Computed values

Within Boltzmann equation in r2SCAN, with Sc's mass set to 27, ScWO4 (scandium tungsten oxide) in No. 12 (temperature: 300, mass of: Sc, mass: 27.0) is found to have a mean lattice thermal conductivity at 300 K by the Boltzmann equation in r2SCAN, with one element's mass changed of 15.28 W/(m K), a lattice thermal conductivity in its best direction at 300 K by the Boltzmann equation in r2SCAN, with one element's mass changed of 23.37 W/(m K), a lattice thermal conductivity in its worst direction at 300 K by the Boltzmann equation in r2SCAN, with one element's mass changed of 8.79 W/(m K), a ratio of the best direction's lattice thermal conductivity to the worst's at 300 K by the Boltzmann equation in r2SCAN, with one element's mass changed of 2.66, a mean lattice thermal conductivity with one isotope of each element at 300 K by the Boltzmann equation in r2SCAN, with one element's mass changed of 15.34 W/(m K) and a mean width of the phonons, as a share of their frequency, at 300 K by the Boltzmann equation in r2SCAN, with one element's mass changed of 1.64 %.

Within Boltzmann equation in r2SCAN, with Ga's mass set to 27, chalcopyrite CuGaTe2 (temperature: 300, mass of: Ga, mass: 27.0) is found to have a mean lattice thermal conductivity at 300 K by the Boltzmann equation in r2SCAN, with one element's mass changed of 10.87 W/(m K), a lattice thermal conductivity in its best direction at 300 K by the Boltzmann equation in r2SCAN, with one element's mass changed of 11.06 W/(m K), a lattice thermal conductivity in its worst direction at 300 K by the Boltzmann equation in r2SCAN, with one element's mass changed of 10.49 W/(m K), a ratio of the best direction's lattice thermal conductivity to the worst's at 300 K by the Boltzmann equation in r2SCAN, with one element's mass changed of 1.05, a mean lattice thermal conductivity with one isotope of each element at 300 K by the Boltzmann equation in r2SCAN, with one element's mass changed of 11.22 W/(m K) and a mean width of the phonons, as a share of their frequency, at 300 K by the Boltzmann equation in r2SCAN, with one element's mass changed of 0.98 %.